Calculated properties

r²SCAN gives RbNa2Pa2O7 (space group I4/mmm) a formation enthalpy of -2.9 eV per atom.

r2SCAN+U and HSE06 gives FeTiTaO6 (space group P42nm) a second-order elastic constant C11 of 289 GPa, a second-order elastic constant C12 of 194 GPa, a second-order elastic constant C13 of 161 GPa, a second-order elastic constant C33 of 467 GPa, a second-order elastic constant C44 of 113 GPa and a second-order elastic constant C66 of 213 GPa.